Computed values

LiAlSe2 (Pna21) was studied in DFT-r2SCAN, where its largest EO figure of merit n³r equals 3.88 pm/V and its maximum n³r/ε with ε along the applied field equals 0.58 pm/V. Within DFT-r2SCAN, low-cristobalite AlPO4 is found to have a largest EO figure of merit n³r of 1.05 pm/V and a maximum n³r/ε with ε along the applied field of 0.27 pm/V.